Calculated properties

crystal & symmetry & method & result \\
\hline
Y2C2Te & C2/m & r2SCAN+rVV10 & unit cell volume (Z = 2) 197.1 Å³ \\
cubic GaTaF$_{6}$ & #225 & r2SCAN0 & unit cell volume (Z = 4) 748.5 Å³; volume per atom 23.39 Å³ \\
tetragonal MoPt$_{2}$ & #139 & SCAN & unit cell volume (6 atoms) 90.38 Å³; volume per atom 15.06 Å³ \\
SrGeN2O8 & C2/m & MACE-MPA-0 (machine-learned potential) & unit cell volume 279.6 Å³; number of formula units Z 2 \\
orthorhombic ordered YP$_{0.25}$Sb$_{0.75}$ & #65 & r2SCAN & unit cell volume 449.5 Å³; number of atoms in the cell 16 \\
orthorhombic Ta$_{3}$Pd & #65 & r2SCAN & unit cell volume (Z = 2) 136.7 Å³ \\
orthorhombic ordered CdS$_{0.75}$Se$_{0.25}$ & #26 & HSE06 & unit cell volume 422.1 Å³; number of atoms in the cell 16 \\
WMoRu2 & P4/mmm & MS2 & unit cell volume 58.31 Å³; number of formula units Z 1 \\